First-principles data

Within r2SCAN+rVV10, GdSiTe3 (R-3) is found to have a m_e* (DOS) of 2.9 m_0, an effective conduction band density of states (300 K) of 1.3e+20 cm^-3, an energy of the next same-spin conduction band above the lowest conduction band of 0.16 eV, a m_h of 1.4 m_0, a hole density-of-states effective mass of 2.9 m_0 and an effective density of states in the valence band at room temperature of 1.2e+20 cm^-3.
Within r2SCAN+rVV10, AuInS2 (I-42m) is found to have a m_e* (DOS) of 0.71 m_0, an effective conduction band density of states (300 K) of 1.5e+19 cm^-3, an energy separation to the next conduction band of 1.05 eV, a m_h of 1.0 m_0, a hole density-of-states effective mass of 3.2 m_0 and an effective density of states in the valence band at room temperature of 1.5e+20 cm^-3.
Cm2Cl5 (C2/c) was studied in r2SCAN, where its m_e* (DOS) equals 18 m_0, its effective conduction band density of states (300 K) equals 2e+21 cm^-3, its energy of the next same-spin conduction band above the lowest conduction band equals 0.00 eV, its ΔE from CBM to opposite-spin CBM equals 0.26 eV, its m_h equals 37 m_0 and its hole density-of-states effective mass equals 13 m_0.
Within r2SCAN, Cs2AgBiF6 (Fm-3m) is found to have a m_e* (DOS) of 2.1 m_0, an effective conduction band density of states (300 K) of 7.7e+19 cm^-3, an energy separation to the next conduction band of 1.22 eV, a m_h of 0.94 m_0, a hole density-of-states effective mass of 2.3 m_0 and an effective density of states in the valence band at room temperature of 8.6e+19 cm^-3.
Mn3GeCl8 (R-3m) was studied in r2SCAN+U+rVV10, where its m_e* (DOS) equals 6.5 m_0, its effective conduction band density of states (300 K) equals 4.2e+20 cm^-3, its energy of the next same-spin conduction band above the lowest conduction band equals 0.00 eV, its m_h equals 3.9 m_0, its hole density-of-states effective mass equals 8.9 m_0 and its effective density of states in the valence band at room temperature equals 6.7e+20 cm^-3.
Within r2SCAN+rVV10, Na(BF4)2 (C2/m) is found to have a m_e* (DOS) of 20 m_0, an effective conduction band density of states (300 K) of 2.2e+21 cm^-3, a m_h of 7.6 m_0, a hole density-of-states effective mass of 12 m_0, an effective density of states in the valence band at room temperature of 1.1e+21 cm^-3 and an E(VB) − E(VB−1) in the spin channel of the valence-band maximum of 0.14 eV.
Gd3Sb5O12 (I-43m) was studied in r2SCAN, where its m_e* (DOS) equals 8.0 m_0, its effective conduction band density of states (300 K) equals 5.7e+20 cm^-3, its energy of the next same-spin conduction band above the lowest conduction band equals 0.00 eV, its ΔE from CBM to opposite-spin CBM equals 0.01 eV, its m_h equals 6.7 m_0 and its hole density-of-states effective mass equals 11 m_0.
CsLaBeSe3 (Cmcm) was studied in r2SCAN+rVV10, where its m_e* (DOS) equals 0.83 m_0, its effective conduction band density of states (300 K) equals 1.9e+19 cm^-3, its energy separation to the next conduction band equals 0.18 eV, its m_h equals 1.3 m_0, its hole density-of-states effective mass equals 3.7 m_0 and its effective density of states in the valence band at room temperature equals 1.8e+20 cm^-3.
Within r2SCAN+rVV10, KI (Fm-3m) is found to have a m_e* (DOS) of 0.33 m_0, an effective conduction band density of states (300 K) of 4.8e+18 cm^-3, an energy separation to the next conduction band of 2.23 eV, a m_h of 2.3 m_0, a hole density-of-states effective mass of 4.2 m_0 and an effective density of states in the valence band at room temperature of 2.1e+20 cm^-3.
C12H8Br2N2O2 (P21/c) was studied in r2SCAN+rVV10, where its m_e* (DOS) equals 12 m_0, its effective conduction band density of states (300 K) equals 9.8e+20 cm^-3, its energy separation to the next conduction band equals 0.00 eV, its m_h equals 5.9 m_0, its hole density-of-states effective mass equals 8.6 m_0 and its effective density of states in the valence band at room temperature equals 6.4e+20 cm^-3.
Within r2SCAN+rVV10, CsAgGa2Br8 (P-3) is found to have a m_e* (DOS) of 0.37 m_0, an effective conduction band density of states (300 K) of 5.7e+18 cm^-3, an energy separation to the next conduction band of 0.81 eV, a m_h of 4.3 m_0, a hole density-of-states effective mass of 8.2 m_0 and an effective density of states in the valence band at room temperature of 5.9e+20 cm^-3.
Within r2SCAN, Rb2VOF5 (I4mm) is found to have a m_e* (DOS) of 15 m_0, an effective conduction band density of states (300 K) of 1.4e+21 cm^-3, an energy separation to the next conduction band of 0.82 eV, a m_h of 20 m_0, a hole density-of-states effective mass of 23 m_0 and an effective density of states in the valence band at room temperature of 2.9e+21 cm^-3.